Computed values

Within r2SCAN+rVV10, Ca$_4$YSe$_5$ [I4/m] is found to have a unit cell volume of 502.0 Å³, a number of formula units Z of 2 and a volume per atom of 25.10 Å³. BaSnO$_2$ [Pmmn] was studied in SevenNet-0 (machine-learned potential), where its unit-cell volume equals 206.4 Å³ and its number of formula units Z equals 2. Within r2SCAN+SOC, HfAg2 [P4/nmm] is found to have a conventional cell volume of 113.3 Å³, a number of atoms in the cell of 6 and a volume per atom of 18.89 Å³. Within r2SCAN, Ho$_3$BiO$_3$ [C2/m] is found to have a unit cell volume of 514.6 Å³ and a number of formula units Z of 4. YGe3 [Cmcm] was studied in r2SCAN, where its cell volume (Z = 4) equals 330.8 Å³. InGa4N5 [R3m] was studied in PET-MAD-S 1.6+D3(BJ) (machine-learned potential), where its unit-cell volume (hexagonal axes) equals 362.3 Å³ and its number of atoms in the cell equals 30. Within r2SCAN, Ca$_2$LuF$_7$ [Cmme] is found to have a cell volume (40 atoms) of 522.0 Å³. C40 WSi$_2$ was studied in MS0, where its unit-cell volume (9 atoms) equals 119.6 Å³. Within MACE-MPA-0 (machine-learned potential), Cd$_3$ZnS$_2$Se$_2$ [P3m1] is found to have a cell volume V of 212.6 Å³ and a number of atoms in the cell of 8. In$_4$AlAs$_5$ [I$\bar{4}$] was studied in PBE, where its conventional cell volume equals 565.1 Å³, its number of formula units Z equals 2 and its volume per atom equals 28.25 Å³. simple cubic Bi was studied in PBEsol, where its cell volume (1 atom) equals 33.48 Å³. Within r2SCAN+rVV10, CsPS$_3$ [C222$_1$] is found to have a cell volume of 570.0 Å³ and a number of atoms in the cell of 20. δ′-NbN [P6$_3$/mmc] was studied in PBEsol, where its unit cell volume (4 atoms) equals 41.70 Å³. RuCu$_2$Al [F$\bar{4}$3m] was studied in SevenNet-0 (machine-learned potential), where its unit cell volume equals 205.4 Å³ and its number of atoms in the cell equals 16. AgAuNiSn [P3m1] was studied in MACE-MPA-0 (machine-learned potential), where its conventional cell volume equals 73.68 Å³ and its number of atoms in the cell equals 4. Ge$_4$SnSTe$_4$ [R$\bar{3}$m] was studied in r2SCAN, where its volume of the conventional unit cell (hexagonal axes) equals 783.8 Å³ and its number of formula units Z equals 3. FeVSb$_2$O$_8$ [Imm2] was studied in r2SCAN+U, where its volume of the unit cell (24 atoms) equals 265.4 Å³. Within GFN1-xTB (tight binding), Ga8P3As4Sb [Pm] is found to have a volume of the unit cell (16 atoms) of 383.7 Å³. antifluorite Na$_2$Se [Fm$\bar{3}$m] was studied in PBE+D3(BJ), where its cell volume V equals 300.5 Å³ and its number of formula units Z equals 4. Within r2SCAN, KAuS$_2$ [P4/mbm] is found to have a unit cell volume (Z = 2) of 198.6 Å³. ZnAu$_2$Al [Cm] was studied in PET-OMAD-S (machine-learned potential), where its cell volume V equals 126.3 Å³ and its number of atoms in the cell equals 8. Within r2SCAN, In$_5$AlAs$_6$ [P3m1] is found to have a unit cell volume of 329.9 Å³ and a number of formula units Z of 1. Within r2SCAN, PtGeSe [P213] is found to have a unit cell volume (12 atoms) of 222.7 Å³ and a volume per atom of 18.56 Å³. Pt2Au2Mg3Ag [R-3m] was studied in PBEsol, where its unit-cell volume (hexagonal axes, 48 atoms) equals 789.8 Å³. SiGeO4 [Cmmm] was studied in PBE, where its cell volume (12 atoms) equals 106.4 Å³ and its volume per atom equals 8.867 Å³. Ti$_6$Cd$_2$P [P$\bar{6}$2m] was studied in PET-OMat-S (machine-learned potential), where its unit-cell volume equals 158.4 Å³ and its number of atoms in the cell equals 9. La$_3$ScO$_6$ [R$\bar{3}$] was studied in HSE06, where its cell volume (hexagonal axes) equals 984.9 Å³ and its number of formula units Z equals 6. PtInTe [Pca2$_1$] was studied in r2SCAN, where its unit cell volume (Z = 4) equals 282.6 Å³. Within r2SCAN+rVV10, KZnSb [P63/mmc] is found to have a cell volume V (Z = 2) of 182.5 Å³. Mg$_6$TiO$_8$ [Cmcm] was studied in HSE06, where its volume of the unit cell equals 592.8 Å³ and its number of formula units Z equals 4. OsO3 [P6/mmm] was studied in PBEsol, where its unit cell volume equals 41.17 Å³ and its number of formula units Z equals 1. Within PBEsol, ordered CaCl$_{1.5}$Br$_{0.5}$ [P$\bar{6}$m2] is found to have a cell volume of 205.6 Å³ and a number of atoms in the cell of 6.